Simulation summary

compound & space group & method & volume-normalized absorption cross section of a small nanosphere in water (400–700 nm) [μm²/μm³] & volume-normalized absorption cross section of a small nanosphere in water (700–1350 nm) [μm²/μm³] \\
\hline
Sc2NiAg & Fm-3m & r2SCAN & 22 & 12 \\